{"compound": "Mg-Co-In compound Mg2CoIn3", "space_group": "P63/mmc", "method": "DFT (r2SCAN)", "mean atomic volume [Å^3/atom]": 20.8}
{"compound": "MnRuIrSi", "space_group": "F-43m", "method": "DFT (r2SCAN)", "mean atomic volume [Å^3/atom]": 13.1}
{"compound": "Nb1 P2 Si2 Ta1", "space_group": "P4mm", "method": "DFT (r2SCAN)", "mean atomic volume [Å^3/atom]": 15.1}
{"compound": "titanium tantalum selenide TiTaSe4", "space_group": "P2/m", "method": "r2SCAN+rVV10", "mean atomic volume [Å^3/atom]": 22.7}